Computed values

r²SCAN run on Ca2Pt3Sn in R-3m finished: reflectance (λ = 450 nm) = 58 %, reflectance (λ = 550 nm) = 63 %, reflectance (λ = 633 nm) = 67 %, reflectance (λ = 650 nm) = 68 %